r2SCAN meta-GGA predicts that K2Na(NH2)3 (space group P42/m) has a high-frequency relative permittivity of 2.46, an ionic part of the relative permittivity of 6.20, a n of 1.57, a linear birefringence of 0.015, a below-gap reflectance of 0.049 and a high-frequency polarizability α∞ of 11.8 Å³ per formula unit.

r²SCAN+U and PBEsol+U gives La5Mo4O16 (space group P1) a high-frequency relative permittivity of 5.96, an ionic part of the relative permittivity of 21.3, a n of 2.44, a linear birefringence of 0.150, a below-gap reflectance of 0.175 and a high-frequency polarizability α∞ of 49.6 Å³ per formula unit.

r²SCANh predicts that orthopyroxene zinc metasilicate has a high-frequency relative permittivity of 2.96, a lowest zone-center optical phonon frequency of 44 cm⁻¹ and an ω_max(Γ) with LO–TO splitting of 1152 cm⁻¹.

HSE06 hybrid DFT predicts that Rh2O3(II)-type iron sesquioxide (space group Pbcn) has a high-frequency relative permittivity of 6.34, a n of 2.52, a linear birefringence of 0.122, a below-gap reflectance of 0.186 and a high-frequency polarizability α∞ of 7.54 Å³ per formula unit. In the lab, Fe2O3 (hematite, R-3c) shows a refractive index of 3.22 (at 589 nm) and a size of the birefringence of 0.28 (at 589 nm, uniaxial negative). In the lab, Fe2O3 (α, R-3c) shows an electronic permittivity of 6.7 (along c, 298 K, infrared-active phonon modes).